First-principles data

Calculations on Bi2O3 (bismuth oxide) (P-42_1c, no. 114) with r²SCANh yield a volume of the unit cell of 345.6 Å³ and a number of formula units Z of 4.